DFT-HSE06 gives Tl2NbBr6 (P21/c) a largest unsigned sphere-projected magnetic moment among niobium sites of 0.69 μ_B.

DFT-HSE06 predicts that NaTlWCl6 (P-31c) has a largest unsigned sphere-projected magnetic moment among tungsten sites of 1.22 μ_B.

DFT-HSE06 predicts that ZnGaF6 (R-3) has a largest unsigned sphere-projected magnetic moment among zinc sites of 0.31 μ_B and a largest unsigned sphere-projected magnetic moment among fluorine sites of 0.17 μ_B.

DFT-HSE06 predicts that FrMnAtO6 (P312) has a largest unsigned sphere-projected magnetic moment among manganese sites of 2.61 μ_B.